DFT results

With r2SCAN, we obtain for HoFe4Al8 (space group I4/mmm) a site moments without 4f moments (Ho) of -0.10 μB and a site moments without 4f moments (Fe) of 1.99 μB.